Calculated properties

At the r2SCAN meta-GGA level, the Cd impurity in Al at T = 500 K shows a Gibbs free energy of grain boundary segregation of -0.370 eV, a solute segregation energy at the strongest trapping site of -0.544 eV and a solute misfit volume of 7.152 Å3.

According to r2SCAN meta-GGA, Na in Mo at 550 K has a Gibbs free energy of grain boundary segregation of -1.030 eV, a solute segregation energy at the strongest trapping site of -1.190 eV and a solute misfit volume of 1.361 Å3.